At the r²SCAN level, Zr6FeBi2 (space group P-62m) shows an elastic stiffness constant C11 of 175 GPa, an elastic stiffness constant C12 of 86.0 GPa, an elastic stiffness constant C13 of 78.6 GPa, an elastic stiffness constant C33 of 119 GPa and an elastic stiffness constant C44 of 71.7 GPa.
According to HSE06 with r2SCAN's spin-orbit shift, 1L-HfNBr/1L-SnS has a calculated band gap E_g of SnS of 2.13 eV and a calculated band gap E_g of HfNBr of 2.97 eV.